| compound | space group | functional | result |
|---|---|---|---|
| TlPbInBr6 | P-31c | r2SCAN+rVV10 | unit cell volume 643.9 Å³; number of formula units Z 2 |
| Nb3Ru2CoGe3 | Ima2 | PBE | unit-cell volume (36 atoms) 549.7 Å³; volume per atom 15.27 Å³ |
| RhZr2N2Se2 | R-3m | r2SCAN | unit cell volume (hexagonal axes) 332.8 Å³; number of atoms in the cell 21 |
| CoPtAl2 | Pmc2_1 | PBEsol | unit-cell volume (Z = 2) 107.8 Å³ |